Calculated properties

r2SCAN run on GeSi₅ (P2/m) finished: volume of the conventional unit cell = 246.1 Å³, number of formula units Z = 2
r2SCAN run on Hf(AsO4)Cl (P4/nmm) finished: unit cell volume = 234.2 Å³, number of atoms in the cell = 14
r2SCAN run on CoNiSn₂ (P2/m) finished: cell volume (Z = 3) = 203.8 Å³, volume per atom = 16.98 Å³
r2SCAN run on NiAgF₂ (R3̄m) finished: volume of the conventional unit cell (hexagonal axes) = 185.9 Å³, number of formula units Z = 3